Ca₃Sr₃GeO₈ (C2/m, monoclinic) (+1.5% biaxial strain in the (001) plane) was studied in r²SCAN, where its total (electronic + ionic) dielectric constant equals 17. Within r²SCAN, InAg₂BSe₄ (I4̄, tetragonal) is found to have a total (electronic + ionic) dielectric constant of 11. PbCaCl₄ (P4/mmm, tetragonal) was studied in r²SCAN, where its total (electronic + ionic) dielectric constant equals 18. Mg₂Ca₇N₆ (C2/m, monoclinic) was studied in r²SCAN, where its total (electronic + ionic) dielectric constant equals 20. NiSeO₄ (nickel(II) selenate) (Cmcm, orthorhombic) was studied in r2SCAN+U and HSE06, where its total (electronic + ionic) dielectric constant equals 7. Within GGA-PBEsol, ordered Mg₀.₁₂₅Cd₀.₈₇₅S (P3m1, trigonal) is found to have a total (electronic + ionic) dielectric constant of 9. Zn₄Mg₃S₅Se₂ (R3m, rhombohedral) was studied in GGA-PBEsol, where its total (electronic + ionic) dielectric constant equals 8. GaN (gallium mononitride) (R3m, rhombohedral) (+1.6% biaxial strain in the (0001) plane, other dimensions held) was studied in GGA-PBEsol, where its total (electronic + ionic) dielectric constant equals 11. In the lab, unstrained GaN (wurtzite, P63mc) shows a static permittivity of 8.9 (298 K). Within HSE, olivine-type Ca₂SiSe₄ is found to have a total (electronic + ionic) dielectric constant of 8. BeHgS₂ (Pna2₁, orthorhombic) was studied in r²SCAN, where its total (electronic + ionic) dielectric constant equals 13. MgZn4S5 (I-4m2) was studied in r²SCAN, where its total (electronic + ionic) dielectric constant equals 8. Ti₂PtBa₄O₁₀ (Cmce, orthorhombic) was studied in r²SCAN, where its total (electronic + ionic) dielectric constant equals 25.